With optB88-vdW, we obtain for W3ZnCd2Al6 (Fmmm) a density of states within about 0.4 eV of the Fermi energy of 0.172 states/eV per atom and a mixing enthalpy with respect to I4/mmm WZnAl2 and I4/mmm WCdAl2 of 10.30 meV/atom.
With DFT-PBEsol, we obtain for Cd replacing Sb in enargite-type Cu3SbS4 (substitution level 1/4) a density of states within about 0.4 eV of the Fermi energy of 0.437 states/eV per atom.
With TASK, we obtain for SnSi4C (Cm) a density of states within about 0.4 eV of the Fermi energy of 0.110 states/eV per atom.
Calculations on Pd replacing Au (14-fold site) in LaScAu4In2 (R-3m, no. 166) (substitution level 1/16) with DFT-r2SCAN yield a density of states within about 0.4 eV of the Fermi energy of 0.447 states/eV per atom.
Calculations on Ga substituting for Pt (next to 4 Pd and 8 Pt) in MoPt6Pd (P4/mmm) (1 in 24) with DFT-HSE06 yield a density of states within about 0.4 eV of the Fermi energy of 0.615 states/eV per atom.
Calculations on YZr2Pt9 (P4/mmm, no. 123) with vdW-DF2 (remark: doubtful: the result may owe much to the strain of another method's geometry) yield a density of states within about 0.4 eV of the Fermi energy of 0.355 states/eV per atom.
Calculations on Zn substituting for Au (next to 5 Au and 6 Cu) in Au6Cu5 (Immm) (1 in 18) with DFT-PBEsol yield a density of states within about 0.4 eV of the Fermi energy of 0.290 states/eV per atom.
Calculations on a neutral In vacancy in InGaNAs (Pmm2, no. 25) (32-atom host supercell) with r2SCAN+SOC yield a density of states within about 0.4 eV of the Fermi energy of 0.102 states/eV per atom.